DFT results

Task: estimate the r2SCAN+rVV10 result for RbCaAs (P4/nmm).
Answer: volume of the conventional unit cell 206.3 Å³, number of formula units Z 2 and volume per atom 34.38 Å³

Task: estimate the GGA-PBEsol result for Mg$_4$SSe$_2$Te (I$\bar{4}$2m).
Answer: volume of the conventional unit cell 428.2 Å³, number of atoms in the cell 16 and volume per atom 26.76 Å³

Task: estimate the GGA-PBEsol result for RhCu$_8$ (I4/mmm).
Answer: volume of the conventional unit cell 209.1 Å³, number of atoms in the cell 18 and volume per atom 11.62 Å³

Task: estimate the GGA-PBEsol result for L12 TaRh$_3$.
Answer: volume of the conventional unit cell 56.90 Å³ and number of atoms in the cell 4

Q: What does r2SCAN+rVV10 give for Tl6Se2S (C2/m)?
A: The volume of the conventional unit cell (Z = 2) is 543.2 Å³.

Q: What does MACE-MPA-0 (machine-learned potential) give for AgAl$_3$ (P$\bar{6}$m2)?
A: The volume of the conventional unit cell is 66.80 Å³ and the number of formula units Z is 1.

Task: estimate the GGA-PBE result for Mg$_8$SiGe$_3$ (Pm$\bar{3}$m).
Answer: volume of the conventional unit cell 262.0 Å³ and number of formula units Z 1

Task: estimate the PET-MAD-S 1.6+D3(BJ) (machine-learned potential) result for CsICl$_6$ (R$\bar{3}$m).
Answer: volume of the conventional unit cell (hexagonal axes, 24 atoms) 756.2 Å³